First-principles data

Formula & Space group & System & Method & Remark & Result \\
\hline
Cu2MgSiS4 & I-42m & S vacancy & r2SCAN with HSE06 band edges & - & ZPL of the conduction-band-to-defect transition (initial charge state +2) 1.99 eV; relaxation energy for electron capture in charge state +2 0.42 eV; ⟨ħω⟩ (e⁻ capture, initial q = +2) 35 meV; lower limit of the Huang-Rhys parameter for electron capture at q = +2 12.0; classical barrier for nonradiative electron capture in the +2 charge state 1.48 eV; E$_{em}$ (radiative e⁻ capture, initial charge +2) 1.57 eV \\
Cs$_2$RbInP$_2$ & Ibam, no. 72 & phosphorus vacancy (VP) & r2SCAN+rVV10 with HSE06 band edges & - & E$_{ZPL}$ (hole capture, initial charge 0) 1.27 eV; Franck–Condon shift for hole capture at charge 0 0.22 eV; mean phonon energy ħω for hole capture at q = 0 18 meV; lower bound on the electron–phonon coupling strength (Huang–Rhys S) for hole capture at defect charge 0 12.3; classical energy barrier for hole capture by multiphonon emission at charge 0 1.26 eV; vertical emission energy for radiative hole capture by the 0 state 1.05 eV \\
Cd4Al6MoO16 & I-43m & In on Cd's site & r2SCAN with HSE06 band edges & - & E$_{ZPL}$ (hole capture, initial charge 0) 3.92 eV; Franck–Condon shift for hole capture at charge 0 1.22 eV; mean phonon energy ħω for hole capture at q = 0 59 meV; classical energy barrier for hole capture by multiphonon emission at charge 0 1.50 eV; vertical emission energy for radiative hole capture by the 0 state 2.70 eV; emission linewidth at 300 K for hole capture by the 0 charge state 0.70 eV \\
LaSb$_3$Te$_6$ & P2$_1$/m, no. 11 & fluorine substitutional on tellurium (FTe), site 2e at 0.6 0.25 0.92 & r2SCAN+rVV10 with HSE06 band edges & - & ZPL of the conduction-band-to-defect transition (initial charge state 0) 0.44 eV; relaxation energy for electron capture in charge state 0 0.28 eV; ⟨ħω⟩ (e⁻ capture, initial q = 0) 10 meV; lower limit of the Huang-Rhys parameter for electron capture at q = 0 29.0; classical barrier for nonradiative electron capture in the 0 charge state 0.02 eV \\
Sr$_6$Y$_2$Al$_4$O$_{15}$ & C2, no. 5 & magnesium substitutional on aluminum (MgAl), site 4c at 0.19 0.05 0.76 & r2SCAN with HSE06 band edges & - & ZPL of the conduction-band-to-defect transition (initial charge state 0) 4.39 eV; relaxation energy for electron capture in charge state 0 1.48 eV; ⟨ħω⟩ (e⁻ capture, initial q = 0) 53 meV; lower limit of the Huang-Rhys parameter for electron capture at q = 0 27.8; classical barrier for nonradiative electron capture in the 0 charge state 1.43 eV; E$_{em}$ (radiative e⁻ capture, initial charge 0) 2.91 eV \\
K$_2$MgH$_4$ & I4/mmm, no. 139 & manganese substitutional on magnesium (MnMg) & r2SCAN with HSE06 band edges & - & ZPL of the conduction-band-to-defect transition (initial charge state +3) 3.43 eV; relaxation energy for electron capture in charge state +3 0.74 eV; ⟨ħω⟩ (e⁻ capture, initial q = +3) 115 meV; lower limit of the Huang-Rhys parameter for electron capture at q = +3 6.4; classical barrier for nonradiative electron capture in the +3 charge state 2.46 eV; E$_{em}$ (radiative e⁻ capture, initial charge +3) 2.69 eV \\
M-HoTaO$_4$ & - & nitrogen substitutional on oxygen (NO), site 8f at 0.24 0.47 0.21 & r2SCAN with HSE06 band edges & - & ZPL of the conduction-band-to-defect transition (initial charge state 0) 3.84 eV; relaxation energy for electron capture in charge state 0 1.22 eV; ⟨ħω⟩ (e⁻ capture, initial q = 0) 52 meV; lower limit of the Huang-Rhys parameter for electron capture at q = 0 23.6; E$_{em}$ (radiative e⁻ capture, initial charge 0) 2.62 eV \\
3R-MoTe$_2$ & R3m, no. 160 & rhenium substitutional on molybdenum (ReMo) & r2SCAN+rVV10 with HSE06 band edges & - & E$_{ZPL}$ (hole capture, initial charge 0) 0.88 eV; Franck–Condon shift for hole capture at charge 0 0.17 eV; mean phonon energy ħω for hole capture at q = 0 14 meV; lower bound on the electron–phonon coupling strength (Huang–Rhys S) for hole capture at defect charge 0 12.1; classical energy barrier for hole capture by multiphonon emission at charge 0 0.72 eV; vertical emission energy for radiative hole capture by the 0 state 0.71 eV \\
ordered Mg$_{0.25}$Hg$_{0.25}$Cd$_{0.5}$Se & I-42m, no. 121 & cadmium vacancy (VCd) & r2SCAN+rVV10 with HSE06 band edges & further charges may be stable & ZPL of the conduction-band-to-defect transition (initial charge state -1) 0.69 eV; relaxation energy for electron capture in charge state -1 0.56 eV; ⟨ħω⟩ (e⁻ capture, initial q = -1) 15 meV; lower limit of the Huang-Rhys parameter for electron capture at q = -1 37.2; classical barrier for nonradiative electron capture in the -1 charge state 0.01 eV \\
ordered Mg$_{0.5}$Zn$_{0.5}$Se & Pmc2$_1$, no. 26 & lithium substitutional on magnesium (LiMg) & r2SCAN+rVV10 with HSE06 band edges & further charges may be stable & ZPL of the conduction-band-to-defect transition (initial charge state 0) 2.40 eV; relaxation energy for electron capture in charge state 0 0.38 eV; ⟨ħω⟩ (e⁻ capture, initial q = 0) 29 meV; lower limit of the Huang-Rhys parameter for electron capture at q = 0 12.9; classical barrier for nonradiative electron capture in the 0 charge state 2.71 eV; E$_{em}$ (radiative e⁻ capture, initial charge 0) 2.03 eV \\
LaSiBO5 & P31 & P on Si's site & r2SCAN with HSE06 band edges & - & E$_{ZPL}$ (hole capture, initial charge -3) 5.49 eV; Franck–Condon shift for hole capture at charge -3 1.15 eV; mean phonon energy ħω for hole capture at q = -3 66 meV; lower bound on the electron–phonon coupling strength (Huang–Rhys S) for hole capture at defect charge -3 17.3; classical energy barrier for hole capture by multiphonon emission at charge -3 4.11 eV; vertical emission energy for radiative hole capture by the -3 state 4.34 eV \\
LiSbF6 & R-3 & Li vacancy & r2SCAN with HSE06 band edges & further charges may be stable & ZPL of the conduction-band-to-defect transition (initial charge state 0) 4.90 eV; relaxation energy for electron capture in charge state 0 2.21 eV; ⟨ħω⟩ (e⁻ capture, initial q = 0) 45 meV; lower limit of the Huang-Rhys parameter for electron capture at q = 0 48.8; classical barrier for nonradiative electron capture in the 0 charge state 0.81 eV; E$_{em}$ (radiative e⁻ capture, initial charge 0) 2.68 eV \\